Ca3Cu7Al2 (space group R-3m) by DFT-r2SCAN → volume-specific absorption cross-section σ_abs/V of a small sphere in H₂O (400–700 nm) 29 μm²/μm³, volume-specific absorption cross-section σ_abs/V of a small sphere in H₂O (700–1350 nm) 3.1 μm²/μm³
RbTl2F7(100) (space group Cmmm), 6.9 Å film by DFT-PBEsol → specific surface energy 0.3 J/m²
LaScO2S (space group P4mm), electrons by HSE06 with spin–orbit coupling → maximum PF/τ at 300 K with a Seebeck coefficient of at least 100 μV/K in magnitude 7.1 ×10¹⁰ W/(m K² s)
Hf3Co (space group Cmcm), Rh substitutional on Co, 16.7% Rh by r2SCAN-L → DOS within ~0.4 eV of EF 1.167 states/eV per atom